Li$_2$C$_2$N$_8$·2H$_2$O (space group P$\bar{1}$)
functional: r2SCAN+rVV10
m$_e$* at 2° from a: 2.8 m_e
electron m* at 13° relative to [011]: 19 m_e
electron m* at 12° relative to [01$\bar{1}$]: 26 m_e

a-Mo$_{50}$Si$_{50}$ (at.%)
functional: r²SCAN
remark: a learned potential made the glass; not converged
Seebeck coefficient at 300 K: 4.0 μV K⁻¹